First-principles data

| Formula | Space group | Method | Result |
|---|---|---|---|
| Sr29Pb2La2Cr31O128 | I-4 | PBEsol | total magnetic moment 0.00 μB per formula unit |
| BaGa2O4 (barium gallate) | I-4, No. 82 | r2SCAN | magnetic moment per formula unit 0.00 μB |
| Cs3LiSn4 | Cmcm, No. 63 | r2SCAN | total spin moment 0.00 μB/formula unit |
| FePt2Zn | P4/mmm, No. 123 | LDA (VWN) | magnetic moment 3.40 μB/formula unit |